DFT-r2SCAN gives DyMo6S8 Chevrel phase a Dy 5d orbital occupancy per atom of 1.7, a Mo 4d orbital occupancy per atom of 5.2, a centre of gravity of the occupied Mo 4d states with respect to the Fermi energy of -2.64 eV, a S 3p orbital occupancy per atom of 4.5 and a centre of gravity of the occupied S 3p states with respect to the Fermi energy of -3.96 eV.
r2SCAN+rVV10 predicts that C18H16N2S3 [C2/c] has a S 3p orbital occupancy per atom of 3.9 and a S 3p-band center vs. VBM (occupied states) of -2.94 eV.
EAM (force field) predicts that Mo3Co3Al2 [R32] has a bulk elastic modulus of 139 GPa.
r2SCAN with HSE06 band edges predicts that the point defect H_i in wollastonite-2M (calcium metasilicate) (in the growth that favours it most) has a midgap formation energy of 1.04 eV.
DFT-r2SCAN predicts that NbV3Mo6 [P-1] has an average volume per atom of 15.1 A^3/atom.
DFT-r2SCAN predicts that Cr2MnNi9 [P4/mmm] has an average Bader volume per Cr atom of 9.7 Å3, an average Bader volume per Mn atom of 10.0 Å3 and an average Bader volume per Ni atom of 11.5 Å3.
DFT-PBEsol predicts that CrFe3Te4 [P-43m] (-3% biaxial strain in the (001) plane, other dimensions held) has a density of states within about 0.2 eV of the Fermi energy of 1.340 states/eV per atom, a DOS spin polarization near EF of -28.24 %, a largest atomic spin magnetic moment of 1.835 μ_B, a magnetocrystalline anisotropy energy (positive for an easy axis) of 0.010 meV/atom, a magneto-crystalline anisotropy energy (MAE) per volume (positive values favour an easy axis) of 0.073 MJ/m³ and a μ_orb of the most magnetic element of 0.111 μ_B.
DFT-r2SCAN predicts that a Hg2Nb2O7(110) slab [Fd-3m] has a surface semi-local DFT electron affinity (EA) of 4.33 eV and a surface semi-local DFT ionization potential (IP) of 5.37 eV.